{"formula": "Cu3Zn5", "sg": "Cmmm", "xc": "DFT (r2SCAN)", "ħω_p [eV]": 9.00, "rms Fermi velocity ⟨v_F²⟩^(1/2) [×10⁵ m/s]": 13.9, "λ × ρ_0 [×10⁻¹⁶ Ω m²]": 8.64, "minimum plasma energy ħω_p [eV]": 8.88, "maximum plasma frequency [eV]": 9.14, "resistivity × MFP along the best axis [×10⁻¹⁶ Ω m²]": 8.25}
{"formula": "Y4Al3", "sg": "P6/mmm, hexagonal", "xc": "DFT (r2SCAN)", "ħω_p [eV]": 2.91, "rms Fermi velocity ⟨v_F²⟩^(1/2) [×10⁵ m/s]": 3.47, "λ × ρ_0 [×10⁻¹⁶ Ω m²]": 22.6, "minimum plasma energy ħω_p [eV]": 2.84, "maximum plasma frequency [eV]": 3.04, "resistivity × MFP along the best axis [×10⁻¹⁶ Ω m²]": 18.0}
{"formula": "TaNi2TeSe", "sg": "Pnma, orthorhombic", "xc": "r²SCAN+rVV10", "C_abs/V of a small sphere in water (400–700 nm) [μm²/μm³]": 13, "C_abs/V of a small sphere in water (700–1350 nm) [μm²/μm³]": 3.6}
{"formula": "MgMnSe2", "sg": "P-4m2, tetragonal", "xc": "r²SCAN+rVV10", "fractional change in magnetic moment per fractional change in volume": 0.18, "bulk modulus of elasticity [GPa]": 52.6}
{"formula": "Tm6Co30P19", "sg": "P-6, hexagonal", "xc": "DFT (r2SCAN)", "Tm 5d PDOS at E_F (states/eV/Tm atom)": 0.25, "Co 3d PDOS at E_F (states/eV/Co atom)": 0.44, "P 3p PDOS at E_F (states/eV/P atom)": 0.13}
{"formula": "KIn4I5", "sg": "I4/m, tetragonal", "xc": "r²SCAN+rVV10", "DOS effective mass m_d* of the conduction band [m_e]": 0.93, "effective density of states at the conduction band edge at 300 K [cm^-3]": 2.3e+19, "ΔE to next CB [eV]": 0.39, "effective hole mass [m_e]": 0.47, "m_dh* [m_e]": 1.4, "effective DOS N_v (T = 300 K) [cm^-3]": 4e+19}
{"formula": "Ba2InO3Br", "sg": "P4/nmm, tetragonal", "case": "conduction-band electrons", "xc": "r²SCAN+SOC", "Seebeck coefficient S at T = 600 K and doping concentration 1e+18 cm⁻³ [μV K⁻¹]": -467, "Seebeck coefficient S at T = 600 K and doping concentration 1e+19 cm⁻³ [μV K⁻¹]": -273, "Seebeck coefficient S at T = 600 K and doping concentration 1e+20 cm⁻³ [μV K⁻¹]": -114}
{"formula": "Cs2HF", "sg": "R-3m, rhombohedral", "xc": "r²SCAN+rVV10", "mean atomic volume [Å3/atom]": 28}
{"formula": "Pd7Au5", "sg": "C2/m", "xc": "DFT (r2SCAN)", "ρλ figure of merit along the worst transport axis [×10⁻¹⁶ Ω m²]": 16.6}
{"formula": "CaSc2FeS6", "sg": "R-3", "xc": "DFT (r2SCAN)", "remark": "doubtful", "total magnetic moment per atom [Bohr magnetons per atom]": 0.3}
{"formula": "ZrTiC", "sg": "Pmmn, orthorhombic", "xc": "DFT (r2SCAN)", "magnitude of the Ti quadrupole coupling constant [MHz]": 32.1, "frequency of the uppermost Ti NQR line [MHz]": 6.84, "carbon electric field gradient (V_zz) [×10²¹ V/m²]": -0.34, "C-site field-gradient asymmetry parameter": 0.77}
{"formula": "In2TeSe2", "sg": "I41md, tetragonal", "case": "N_Te defect", "xc": "r²SCAN+rVV10 with HSE06 band edges", "zero-phonon line for hole capture in charge state -1 [eV]": 1.30, "lattice reorganization energy λ (h⁺ capture, initial q = -1) [eV]": 0.36, "mean energy of the phonons coupled to hole capture by a centre of charge -1 [meV]": 29, "lower-bound estimate of the Huang–Rhys parameter S for hole trapping in charge state -1": 12.4, "classical hole capture barrier (q = -1) [eV]": 0.61, "PL peak position for radiative hole capture by the -1 charge state [eV]": 0.94}
{"formula": "MgGeF6", "sg": "R-3", "case": "holes", "xc": "HSE06+SOC", "remark": "The holes are so heavy that they may hop rather than move in bands, which the calculation assumes", "Seebeck coefficient S at T = 900 K and doping concentration 1e+18 cm⁻³ [μV K⁻¹]": 944, "Seebeck coefficient S at T = 900 K and doping concentration 1e+19 cm⁻³ [μV K⁻¹]": 746, "Seebeck coefficient S at T = 900 K and doping concentration 1e+20 cm⁻³ [μV K⁻¹]": 548, "Seebeck coefficient S at T = 900 K and doping concentration 1e+21 cm⁻³ [μV K⁻¹]": 349}
{"formula": "weberite-type Ca2Sb2O7", "case": "V_Ca defect, on the 4c site with fractional coordinates (0.25, 0.25, 0.25)", "xc": "r²SCAN with HSE06 band edges", "300 K emission peak width (FWHM) for capture of a CBM electron by the -1 charge state [eV]": 0.71}
{"formula": "HgZnO2", "sg": "C2/c", "xc": "hybrid DFT (HSE06)", "calculated minimum direct energy gap [eV]": 2.65}
{"formula": "interfacial In_Si in the abrupt model of SiO2 on Si(001)", "case": "sheet concentration of 0.42×10¹⁴ atoms/cm²", "xc": "DFT (r2SCAN)", "remark": "an idealized interface; this method failed its lab check", "segregation energy from bulk Si [eV]": -0.20}